DFT results

r2SCAN+rVV10 with HSE06 band edges run on P63/mmc WS2(0001) on F-43m GaAs(110) finished: VBM of WS₂ relative to GaAs = -0.33 eV, CBM of WS₂ relative to GaAs = -0.13 eV
r2SCAN+rVV10 with HSE06 band edges run on R-3m Bi2Te2Se(0001) on P-3m1 La2O3(0001) finished: VBM of Bi₂Te₂Se relative to La₂O₃ = 0.95 eV